## GaN, Ca_Ga-C_N
DFT (r2SCAN) results
remark: C_N–Ca_Ga(+4) may not be converged
metastable (3+/4+) defect level above the top of the valence band: 0.16 eV